DFT results

r2SCAN gives Sr2ZrSnO6 (space group I4/m) a cell volume (Z = 2) of 272.9 Å³.

r2SCAN+rVV10 gives LaMgBi (space group #129) a volume of the conventional unit cell (6 atoms) of 183.0 Å³.

PBEsol predicts that Nb (space group R-3m) has a unit cell volume (hexagonal axes) of 161.8 Å³ and a number of atoms in the cell of 9.

PET-OMat-S (machine-learned potential) gives ordered AlAs₀.₂₅Sb₀.₇₅ (space group #156) a volume of the conventional unit cell of 228.1 Å³, a number of atoms in the cell of 8 and a volume per atom of 28.51 Å³.